With r²SCAN, we obtain for rock-salt TiC a net magnetic moment of 0.00 μB per formula unit.
With r²SCAN+U, we obtain for Bi1 La1 Ni2 O6 (space group R3, #146) a net magnetic moment of 0.00 μB per formula unit.
Calculations on Ag1 Se5 Ta35 Te5 (space group P4, #75) with r²SCAN+rVV10 yield a net magnetic moment of 0.00 μB per formula unit.
Calculations on Se4 Si1 Zr1 (space group P6₃/mmc, #194) with r²SCAN+rVV10 yield a net magnetic moment of 0.00 μB per formula unit.